MgGaAlS4 [I-4] | DFT-r2SCAN | dE_g/dP: 117 meV/GPa | computed volumetric deformation potential of the energy gap: -5.20 eV | computed direct band gap deformation potential ∂E<sub>g</sub>,dir/∂ln V: -4.42 eV | hydrostatic bulk modulus: 44.5 GPa